Compound  Symmetry  Theory  Result
Ba₂YB₂O₆Cl  P2₁/m  an estimate of Ce³⁺'s light (r2SCAN+U ΔSCF and a learned potential's force constants)  estimated Ce³⁺ Stokes shift 0.22 eV; predicted full width at half maximum of each of the two Ce³⁺ emission sub-bands at 300 K 206 meV
Mg₂₃La₆  Fm-3m  r²SCAN  cell volume per atom 26.7 A^3/atom
1T-TiS₂  P-3m1  r2SCAN and r2SCAN+rVV10  highest LO frequency of the IR-active modes 398 1/cm
AuLi₂Sb  F-43m  r²SCAN  shear modulus G 25.2 GPa; modulus of elasticity in tension 66.5 GPa; Poisson ratio 0.32; density ρ 7.85 g/cm³; K 60.9 GPa; A^U 5.8